With DFT-r2SCAN, we obtain for Ag5Al2 [I4/mmm] a ρ_calc of 8.517 g cm⁻³, a mean nearest-neighbor separation of 2.736 angstrom, a shortest Al–neighbor distance in the first coordination shell of 2.712 angstrom and a d_max from Al to its first coordination shell of 2.720 angstrom.
Calculations on a ZrSe₂(0001)/Bi₂Te₂Se(0001) junction with r²SCAN+rVV10 with HSE06 band edges yield a valence band discontinuity ΔE_v (positive if higher in ZrSe₂) of -0.282 eV and a conduction band discontinuity ΔE_c (positive if higher in ZrSe₂) of 0.267 eV.
With r²SCAN+rVV10, we obtain for a random mixed crystal of Nb₀.₅W₀.₅S₂ [R3m] a heat of mixing of 7.8 meV atom⁻¹, a symmetric Margules parameter W of 0.094 eV per shared site, a total spin moment per atom of 0.00 μB per atom, a ρ_calc of 5.99 g cm⁻³ and a volume in excess of the Vegard's law prediction of -1.1 %.
Calculations on cubic TlNaCs₂F₆ [Fm-3m] with DFT-r2SCAN yield a Froehlich coupling parameter of the electron polaron of 5.15, a binding energy of the electron polaron of 187 meV, an electron polaron mass of 3.3 m_0, a hole polaron coupling constant (Froehlich alpha) of 21.1 and an average LO phonon energy of 34 meV.